First-principles data

Al4CO4 (space group Cmc21), electrons by HSE06+SOC -> Seebeck coefficient S at T = 900 K and doping concentration 1e+18 cm⁻³ -518 μV K⁻¹, Seebeck coefficient S at T = 900 K and doping concentration 1e+19 cm⁻³ -322 μV K⁻¹, Seebeck coefficient S at T = 900 K and doping concentration 1e+20 cm⁻³ -143 μV K⁻¹